Computed values

compound & symmetry & system & method & remark & electronic heat capacity coefficient γ [mJ/(mol K²)] & observed \\
\hline
Ni2SnTe2 & - & free-standing 2D crystal, bilayer, parallel stacking, Te over Te & PBEsol+DMFT & - & 7.840 & - \\
VPd6Au2 & No. 12 & - & PBEsol+DMFT & - & 37.764 & - \\
ZrCoGa2 & No. 63 & - & PBEsol+DMFT & - & 5.096 & - \\
A15 V3Ge & - & - & PBEsol+DMFT & - & 24.212 & Sommerfeld coefficient = 30 mJ/(mol K²) \\
VCo3B2 & No. 191 & - & PBEsol+DMFT & - & 19.020 & - \\
Pd3Al & No. 221 & - & PBEsol+DMFT & - & 6.012 & - \\
Nb4ZnAlN2 & No. 187 & - & PBEsol+DMFT & - & 16.680 & - \\
TaV2C2 & No. 166 & - & PBEsol+DMFT & - & 7.580 & - \\
D022 NbAl3 & I4/mmm & +0.75% shear strain between [100] and [001] & PBEsol+DMFT & - & 1.560 & - \\
Ni3Sn2In & Cmcm & - & PBEsol+DMFT & - & 8.382 & - \\
VWMo2Si8 & No. 35 & - & PBEsol+DMFT & - & 12.88 & - \\
RuCu8 & No. 12 & - & PBEsol+DMFT & - & 17.667 & - \\
MnB4 & Pnnm & +3% biaxial strain in the (100) plane & PBEsol+DMFT & - & 13.615 & - \\
Ti3Se4 & No. 12 & +1.5% strain along the [001] axis, no transverse cell relaxation & PBEsol+DMFT & - & 24.108 & - \\
Mn2Fe5Pd & Imm2 & - & PBEsol+DMFT & not the ground state & 56.056 & - \\
Hf6VSb2 & No. 189 & under +1.8% shear between [1-100] and [0001] & PBEsol+DMFT & - & 19.179 & - \\
Hf2TiN & No. 65 & - & PBEsol+DMFT & - & 6.700 & - \\
RhCo6Pd & No. 187 & - & PBEsol+DMFT & - & 143.28 & - \\
Co2Si3Ge & Pn-3m & - & PBEsol+DMFT & - & 4.398 & - \\
Ca6NiAs2 & No. 189 & (10-10) facet, slab thickness = 6.8 Å & PBEsol+DMFT & - & 14.850 & - \\
CrRh4 & No. 87 & -3% (001) biaxial strain, out-of-plane dimension fixed & PBEsol+DMFT & - & 26.015 & - \\
NbSn3S3Se5 & No. 6 & - & PBEsol+DMFT & - & 5.87 & - \\
Ti2NbCu6Al3 & No. 123 & biaxially strained by -0.5% in the (001) plane & PBEsol+DMFT & - & 29.02 & - \\
Co2S & Cmcm & - & PBEsol+DMFT & - & 8.052 & - \\